Computed values

[HSE06 + spin-orbit coupling] half-Heusler HfRhSb [F-43m]: intrinsic charge-carrier density (n_i, 900 K) = 3.3e+16 cm⁻³
[r2SCAN + spin-orbit coupling] Cu2HfTe3 [No. 12] (remark: The undoped crystal's own electrons and holes change the coefficient by 10 μV/K or more up to 10¹⁹ per cm³ at 300 K, up to 10¹⁹ at 600 K and up to 10²⁰ at 900 K, and the second set's often at heavier doping and lower temperature too. Those values, of which some even have their sign reversed, hang on the gap, and on giving electrons and holes the same relaxation time. r2SCAN usually makes a gap too narrow. HSE06 gives these bands a gap of 0.41 eV): intrinsic charge-carrier density (n_i, 300 K) = 2e+18 cm⁻³, intrinsic charge-carrier density (n_i, 600 K) = 1.5e+19 cm⁻³, intrinsic charge-carrier density (n_i, 900 K) = 4e+19 cm⁻³